First-principles data

CrFe₃As₄ [Pm]
functional: r2SCAN meta-GGA
g(EF): 0.52 per eV per atom

Ca2AgSn [Fm-3m]
functional: r2SCAN meta-GGA
g(EF): 0.50 per eV per atom

Ti₆FeTe₂ [P6̄2m]
functional: r2SCAN meta-GGA
g(EF): 0.74 per eV per atom

PdPtAu [P3m1]
functional: r2SCAN meta-GGA
g(EF): 1.07 per eV per atom

Ba₆N₃Se [P2₁/m]
functional: r2SCAN+rVV10
g(EF): 0.10 per eV per atom

Cu₂InF₈ [I422]
functional: r2SCAN meta-GGA
g(EF): 0.42 per eV per atom

ZrTiNb [C2/m]
functional: r2SCAN meta-GGA
g(EF): 1.13 per eV per atom

Ba₃In₂Ga₂ [Immm]
functional: r2SCAN meta-GGA
g(EF): 0.19 per eV per atom

Ce₂Tc₃Cu [C2/m]
functional: r2SCAN meta-GGA
g(EF): 1.03 per eV per atom

Ca₃Mg₄Au₄ [Immm]
functional: r2SCAN meta-GGA
g(EF): 0.43 per eV per atom

FeIr₄Al₅ [P4/mmm]
functional: r2SCAN meta-GGA
g(EF): 0.15 per eV per atom

AuIn7 [Fm-3m]
functional: r2SCAN meta-GGA
g(EF): 0.37 per eV per atom

MgPdPtZn [F4̄3m]
functional: r2SCAN meta-GGA
g(EF): 0.34 per eV per atom

AgAu₆In [Amm2]
functional: r2SCAN meta-GGA
g(EF): 0.28 per eV per atom

NiPd₄In₅ [P4/mmm]
functional: r2SCAN meta-GGA
g(EF): 0.33 per eV per atom

YSc₂SnN [P4/mmm]
functional: r2SCAN meta-GGA
g(EF): 0.68 per eV per atom

Ca₂Mg₂Pd₁₅ [R3̄m]
functional: r2SCAN meta-GGA
g(EF): 0.94 per eV per atom

Ba₂Zn₃In₄Al [P4̄m2]
functional: r2SCAN meta-GGA
g(EF): 0.35 per eV per atom

CrFeNi [I4mm]
functional: r2SCAN meta-GGA
g(EF): 0.39 per eV per atom

Cr₂CoPd₉ [P4/mmm]
functional: r2SCAN meta-GGA
g(EF): 1.23 per eV per atom

Sc₂CuZn₁₆ [R3m]
functional: r2SCAN meta-GGA
g(EF): 0.28 per eV per atom

KTl2RuBr8 [P2/m]
functional: r2SCAN+rVV10
g(EF): 0.58 per eV per atom

La₈NiRh₅ [I4̄]
functional: r2SCAN meta-GGA
g(EF): 0.62 per eV per atom

LaNiRhSbAs [P4/nmm]
functional: r2SCAN meta-GGA
g(EF): 0.32 per eV per atom

Pt₁₂AgIn₃ [P4/mmm]
functional: r2SCAN meta-GGA
g(EF): 0.94 per eV per atom

Ti₃IrS₆ [R3̄]
functional: r2SCAN meta-GGA
g(EF): 0.48 per eV per atom

BaAg₃ [Pnma]
functional: r2SCAN meta-GGA
g(EF): 0.34 per eV per atom

Sr2CuGa3Al4 [P-4m2]
functional: r2SCAN meta-GGA
g(EF): 0.28 per eV per atom

Mg₄IrCu [I422]
functional: r2SCAN meta-GGA
g(EF): 0.18 per eV per atom

Sr3Ir2Ge4 [C2/m]
functional: r2SCAN meta-GGA
g(EF): 0.42 per eV per atom

Nb4W3Mo4 [C2/m]
functional: r2SCAN meta-GGA
g(EF): 0.46 per eV per atom

LaRhIrGa₂ [P4/nmm]
functional: r2SCAN meta-GGA
g(EF): 0.44 per eV per atom